r²SCAN+U+rVV10 shifted to the HSE06 gap run on CeFe2Cl8 in C2/m, No. 12 finished: calculated absorption onset energy minus bandgap = 0.09 eV, absorption threshold for vertical transitions at α = 10 μm⁻¹ = 0.65 eV, α at 589 nm (direct transitions only) = 2.6 per μm, theoretical maximum power conversion efficiency of a 0.5 μm thick solar cell from direct absorption = 7.6 %
r²SCAN+rVV10 shifted to the HSE06 gap run on ordered Ba0.5Ca0.5Te2 in P4/nbm, No. 125 finished: calculated absorption onset energy minus bandgap = 1.09 eV, absorption threshold for vertical transitions at α = 10 μm⁻¹ = 2.16 eV, α at 589 nm (direct transitions only) = 8.2 per μm, theoretical maximum power conversion efficiency of a 0.5 μm thick solar cell from direct absorption = 8.3 %
r²SCAN+rVV10 shifted to the HSE06 gap run on Na2Pb3ThSe6 in C2/m, No. 12 finished: calculated absorption onset energy minus bandgap = 0.49 eV, absorption threshold for vertical transitions at α = 10 μm⁻¹ = 3.09 eV, α at 589 nm (direct transitions only) = 0.00 per μm, theoretical maximum power conversion efficiency of a 0.5 μm thick solar cell from direct absorption = 9.9 %
r²SCAN+rVV10 shifted to the HSE06 gap run on Tl2AcNpSe4 in P2/m, No. 10 finished: calculated absorption onset energy minus bandgap = 0.10 eV, absorption threshold for vertical transitions at α = 10 μm⁻¹ = 2.21 eV, α at 589 nm (direct transitions only) = 0.00 per μm, theoretical maximum power conversion efficiency of a 0.5 μm thick solar cell from direct absorption = 17.2 %
r²SCAN+rVV10 shifted to the HSE06 gap run on CsDyZnTe3 in Cmcm (remark: 4f levels left out) finished: calculated absorption onset energy minus bandgap = 0.17 eV, absorption threshold for vertical transitions at α = 10 μm⁻¹ = 2.84 eV, α at 589 nm (direct transitions only) = 0.013 per μm, theoretical maximum power conversion efficiency of a 0.5 μm thick solar cell from direct absorption = 15.4 %
r²SCAN+rVV10 shifted to the HSE06 gap run on Cs2BiSb2 in Fmmm, No. 69 finished: calculated absorption onset energy minus bandgap = 0.04 eV, absorption threshold for vertical transitions at α = 10 μm⁻¹ = 1.05 eV, α at 589 nm (direct transitions only) = 8.4 per μm, theoretical maximum power conversion efficiency of a 0.5 μm thick solar cell from direct absorption = 10.4 %
r²SCAN+rVV10 shifted to the HSE06 gap run on Sr3PdAs2 in Pnma, No. 62 finished: calculated absorption onset energy minus bandgap = 0.03 eV, absorption threshold for vertical transitions at α = 10 μm⁻¹ = 1.85 eV, α at 589 nm (direct transitions only) = 18 per μm, theoretical maximum power conversion efficiency of a 0.5 μm thick solar cell from direct absorption = 16.9 %
r²SCAN+U shifted to the HSE06 gap run on K2NaCrO4 in I-4 finished: calculated absorption onset energy minus bandgap = 0.18 eV, absorption threshold for vertical transitions at α = 10 μm⁻¹ = 4.35 eV, α at 589 nm (direct transitions only) = 0.00 per μm, theoretical maximum power conversion efficiency of a 0.5 μm thick solar cell from direct absorption = 1.5 %